Simulation summary

At the DFT (r2SCAN) level, an isolated O solute atom in titanium niobium carbide (TiNb5C4) [C2/m] shows a heat of solution of O on C's site of -4.33 eV, a heat of solution of O on C's site at saturation of 0.96 eV and a change of volume by one atom of O on C's site of -1.5 Å³.